Computed values

When double perovskite LiPr₂OsO₆ is calculated with DFT (r2SCAN), the θCW without 4f moments is -123 K.